First-principles data

| crystal | space group | method | valence band complexity factor Nv*K* from HSE06 | smallest principal hole effective mass (HSE06) [m_e] | mh* in the heaviest direction (HSE06) [m_e] | HSE06 minimum direct VB1–VB2 splitting near the VBM [eV] | assured hole Fermi surface complexity factor (HSE06) | assured valence-band density of states effective mass at the HSE06 level [m_e] |
|---|---|---|---|---|---|---|---|---|
| Cu2ZnSnS4 | Pmn21 | HSE06 hybrid DFT | 1.4 | 0.44 | 2.27 | 0.07 | 1.4 | 1.11 |
| Ba2ZnSb2 | Ibam | HSE06 hybrid DFT | 1.6 | 0.37 | 0.59 | 0.02 | 1.6 | 0.65 |
| Cs2KSb | F-43m | HSE06 hybrid DFT | 4.6 | 0.98 | 0.98 | 0.22 | 4.6 | 2.69 |
| Ag2HgSiTe2Se2 | C2 | HSE06 hybrid DFT | 1.1 | 0.27 | 1.78 | 0.16 | 1.1 | 0.49 |